Computed values

Formula	Symmetry	Case	Functional	Remark	Result
monoclinic Ba4RhSe	C2/m	-	r2SCAN+rVV10	-	plasma energy 1.56 eV; root mean square (RMS) electron velocity on the Fermi surface 2.82 ×10⁵ m/s; product of resistivity and mean free path 60.8 ×10⁻¹⁶ Ω m²; minimum plasma energy ħω_p 1.51 eV; max. plasma freq. 1.61 eV; ρλ along the most favorable axis 57.7 ×10⁻¹⁶ Ω m²
Ti2TaCo3	P4/mmm	-	DFT (r2SCAN)	-	ε″ (interband, 3 eV) 25; ε″ (interband, 5 eV) 10
tetragonal TaAl14	P4_2/mnm	-	DFT (r2SCAN)	-	real permittivity ε′ at 633 nm -29; ε″(633 nm) 43
C11b Cr2Al	I4/mmm	+2% uniaxial strain along [100]	r2SCAN+rVV10	-	cell volume per atom 12.4 Å3/atom
YInO2F2	P21	-	DFT (r2SCAN)	-	bulk modulus K 61 GPa
LiSrAlF6	P-31c	-	DFT (r2SCAN)	without LO-TO splitting	highest-frequency Γ mode without LO–TO splitting 707 cm^-1
P41212 Ti5Si4(001) on I-42d CuBS2(103)	-	-	r2SCAN+rVV10	this method failed a lab check: work of separation	work of separation (WoS) 1.98 J m-2
MgPtSi	P4/nmm	-	DFT (LDA)	-	lowest optical-branch frequency at the BZ center (negative for an imaginary mode) 32.01 cm^-1
Ca2Co	I4/mmm	-	DFT (r2SCAN)	-	L* value 76; a* coordinate in CIELAB color space 2; b* -3; C*ab 4
AgReCl6	R-3	-	DFT (r2SCAN)	-	mean atoms-in-molecules (AIM) charge on Ag 0.73 e; mean atoms-in-molecules (AIM) charge on Re 1.95 e; mean atoms-in-molecules (AIM) charge on Cl -0.45 e
triclinic LiBeBO3	P-1	-	DFT (r2SCAN)	-	formation enthalpy -2.69 eV atom⁻¹
monoclinic Na2BiInTe4	P2/m	-	r2SCAN+rVV10	-	energy separation ΔE to the next valence band 0.25 eV
orthorhombic Mg8Pt2Au	Immm	-	DFT (r2SCAN)	-	L* value 81; a* coordinate in CIELAB color space 11; b* -1; C*ab 11
monoclinic GaSiO3	C2/c	-	r2SCAN+rVV10	-	cell volume per atom 11.1 Å3/atom
CrAs2Se6	R3	on the lattice of CrP2Se6	PBEsol+DMFT	-	largest persistent d-electron local moment in the paramagnet 3.082 Bohr magnetons; max. instantaneous d moment 3.337 Bohr magnetons
hexagonal SrZnSi	P6_3/mmc	-	HSE06 + spin-orbit coupling	-	intrinsic charge-carrier density (ni, 300 K) 2e+20 cm^-3; intrinsic charge-carrier density (ni, 600 K) 2.3e+20 cm^-3; intrinsic charge-carrier density (ni, 900 K) 2.9e+20 cm^-3